First-principles data

Compound & Space group & Method & Remark & Result \\
\hline
PtAgCu3 & R3m & r²SCAN & - & volume of the unit cell (hexagonal axes, 15 atoms) 203.7 Å³; volume per atom 13.58 Å³ \\
sodium thallium oxide NaTlO & P6$_3$mc & GGA-PBEsol & - & unit cell volume 118.8 Å³; number of atoms in the cell 6 \\
intermetallic Hf$_4$Zr$_3$Al & P$\bar{6}$m2 & GGA-PBEsol & - & unit cell volume (Z = 1) 168.8 Å³ \\
Pd$_8$B$_2$Sb & C2/m & r²SCAN & - & unit-cell volume 308.0 Å³; number of atoms in the cell 22; volume per atom 14.00 Å³ \\
intermetallic YSn & Cmcm & r²SCAN & - & cell volume (Z = 8) 442.4 Å³ \\
Ge$_2$C$_3$ & R$\bar{3}$m & GFN1-xTB (tight binding) & - & unit-cell volume (hexagonal axes) 343.3 Å³; number of formula units Z 6; volume per atom 11.44 Å³ \\
CsWO3(IO3) & Pna21 & r²SCAN & - & volume of the unit cell (Z = 4) 616.7 Å³ \\
Zr2CoGa8 & P4/mmm & r²SCAN & - & unit-cell volume (Z = 1) 179.1 Å³; volume per atom 16.28 Å³ \\
nickel titanium fluoride NiTiF$_6$ & Fm$\bar{3}$m & PET-OMat-S (machine-learned potential) & - & unit cell volume (32 atoms) 473.8 Å³ \\
intermetallic NiPd$_2$Cu$_6$ & C2/m & r²SCAN & - & unit-cell volume (18 atoms) 219.1 Å³ \\
intermetallic NbRh & Pmma & r²SCAN & - & volume of the conventional unit cell (Z = 2) 62.88 Å³; volume per atom 15.72 Å³ \\
YAu2Al2 & I4/mmm & GAM & doubtful: it relaxed to a cell whose proportions differ from the given one's by over 8% & conventional cell volume (10 atoms) 199.6 Å³; volume per atom 19.96 Å³ \\
cesium mercury telluride Cs$_2$HgTe & Fm$\bar{3}$m & r²SCAN & - & unit cell volume 730.3 Å³; number of formula units Z 4; volume per atom 45.64 Å³ \\
Lu2B & Fm-3m & SevenNet-l3i5 (machine-learned potential) & - & cell volume V (Z = 4) 246.3 Å³ \\
lammerite (Cu3(AsO4)2) & P21/c & r²SCAN & - & volume of the unit cell 296.7 Å³; number of formula units Z 2 \\
cesium chromium fluoride CsCr$_2$F$_6$ & F222 & r²SCAN+U & - & volume of the conventional unit cell (72 atoms) 1325 Å³ \\
intermetallic CrSn & P2$_1$2$_1$2$_1$ & GGA-PBEsol & - & cell volume (Z = 4) 138.2 Å³; volume per atom 17.27 Å³ \\
barium tantalum niobium oxide BaTaNbO$_6$ & P$\bar{6}$c2 & r²SCAN & - & unit cell volume (18 atoms) 281.2 Å³ \\
Zn$_4$TeSe$_3$ & R3m & HSEsol & - & volume of the conventional unit cell (hexagonal axes) 568.8 Å³; number of formula units Z 3 \\
NaMgH2 & P4/mmm & r²SCAN & - & volume of the conventional unit cell 110.6 Å³; number of formula units Z 2; volume per atom 13.82 Å³ \\
vacancy-ordered double perovskite Rb$_2$SnBr$_6$ & - & revPBE+D3 & - & volume of the conventional unit cell (36 atoms) 1241 Å³ \\
Pd$_2$PtNi$_3$Ge$_2$Si & Pm & GGA-PBEsol & - & volume of the conventional unit cell (9 atoms) 118.8 Å³ \\
PdCu4 & P42/m & MACE-MPA-0 (machine-learned potential) & - & conventional cell volume (20 atoms) 255.7 Å³ \\
Cd$_4$ZnS$_3$Se$_2$ & R3m & Stillinger-Weber (force field) & - & cell volume V (hexagonal axes, 30 atoms) 748.7 Å³; volume per atom 24.96 Å³ \\
rhodium arsenide Rh$_2$As & Fm$\bar{3}$m & r²SCAN & - & unit cell volume (Z = 4) 184.3 Å³ \\
NaCl-type KH & - & r²SCAN+rVV10 & - & volume of the unit cell (Z = 4) 177.4 Å³ \\
magnesium cadmium mercury sulfide MgCdHg$_2$S$_4$ & P$\bar{4}$m2 & r²SCAN & - & volume of the unit cell 200.2 Å³; number of atoms in the cell 8; volume per atom 25.02 Å³ \\
intermetallic Mg$_2$LuAg & F$\bar{4}$3m & PET-OMAD-S (machine-learned potential) & - & unit-cell volume 336.1 Å³; number of formula units Z 4; volume per atom 21.01 Å³ \\
PbHgSSe & P4/mmm & GGA-PBEsol & - & volume of the unit cell 96.96 Å³; number of formula units Z 1; volume per atom 24.24 Å³ \\
BaCoO2 & P3121 & HSE & - & unit cell volume (Z = 3) 202.1 Å³ \\
Ga$_2$In$_3$N$_4$As & Imm2 & r²SCAN & - & volume of the conventional unit cell 315.9 Å³; number of atoms in the cell 20; volume per atom 15.79 Å³ \\
GeSi$_2$O$_6$ & C2/c & r²SCAN+rVV10 & - & conventional cell volume (Z = 4) 481.0 Å³ \\